Cu2MgGeTe4 (I-4), temperature: 300 by Boltzmann equation in r2SCAN+rVV10 → mean lattice thermal conductivity in r2SCAN with dispersion forces at 300 K 5.46 W/(m K), lattice thermal conductivity in its worst direction at 300 K by the Boltzmann equation in r2SCAN 5.19 W/(m K), ratio of the best direction's lattice thermal conductivity to the worst's at 300 K by the Boltzmann equation in r2SCAN 1.08, mean width of the phonons, as a share of their frequency, at 300 K by the Boltzmann equation in r2SCAN 1.61 %, share of the lattice thermal conductivity that is tunnelling between modes at 300 K by the Boltzmann equation in r2SCAN 1.14 %